Computed values

Ba$_{2}$PPd$_{6}$Sb [R-3m] by r2SCAN → plasma frequency 2.83 eV, rms Fermi velocity 3.58 ×10⁵ m/s, resistivity times mean free path 24.4 ×10⁻¹⁶ Ω m², lowest plasma frequency 2.32 eV, highest plasma frequency 3.05 eV, resistivity times mean free path along best axis 21.5 ×10⁻¹⁶ Ω m²